First-principles data

[r2SCAN] scheelite-type barium tungstate (I4_1/a, #88): volume of the unit cell = 404.6 Å³, number of formula units Z = 4
[LDA] YTiRuAg (P4mm, #99): unit cell volume (Z = 1) = 70.10 Å³
[r2SCAN] alpha-quartz-type boron phosphate: unit cell volume (Z = 3) = 172.4 Å³
[PET-OMat-S (machine-learned potential)] HfTi3 (Cmcm, #63): cell volume V = 299.0 Å³, number of atoms in the cell = 16
[PBE] Ti2ZrMoGe4 (C2/m, #12): cell volume (16 atoms) = 288.1 Å³
[PBEsol] GeSi9 (Imm2, #44): cell volume = 406.0 Å³, number of formula units Z = 2
[r2SCAN] LaRuGeO (P4/nmm, #129): unit cell volume (Z = 2) = 149.0 Å³
[MACE-MPA-0 (machine-learned potential)] RuFe4 (Fmmm, #69): cell volume = 249.8 Å³, number of formula units Z = 4
[PBEsol] wurtzite indium nitride (P6_3mc, #186): volume of the conventional unit cell (4 atoms) = 61.91 Å³
[r²SCAN+rVV10] Cs2Nd2US6 (C2/m, #12): unit-cell volume (Z = 2) = 723.8 Å³
[PBEsol] PbCdS2 (P4/mmm, #123): unit cell volume = 91.02 Å³, number of atoms in the cell = 4
[r2SCAN] La3Cu4As4O2 (I4/mmm, #139): unit cell volume (Z = 2) = 471.9 Å³, volume per atom = 18.15 Å³